At the r²SCAN level, CrAlB (Cmcm) shows a bare conduction-electron plasma energy E_p of 1.99 eV, a minimum unscreened plasma energy over polarizations of 1.24 eV, a lowest plasmon energy of 22.04 eV, a solar-weighted absorptance of an optically thick sample of 50 %, a light transmittance τ_v of a 10 nm layer of 20 % and a width of the energy range where the principal components of Re ε differ in sign of 0.00 eV.